Compound & Space group & Method & Result \\
\hline
Be2SiO4 & R-3 & vdW-DF3-opt2 & cell volume V (hexagonal axes) 1124 Å³; number of atoms in the cell 126; volume per atom 8.920 Å³ \\
Li2VO2 & C2/m & PBEsol & cell volume V 84.51 Å³; number of atoms in the cell 10; volume per atom 8.451 Å³ \\
Al$_5$CuNi & Cm & r²SCAN & cell volume V 199.6 Å³; number of atoms in the cell 14; volume per atom 14.26 Å³ \\
CuSrGe & P6$_3$/mmc & HSE06 & cell volume V (6 atoms) 143.1 Å³ \\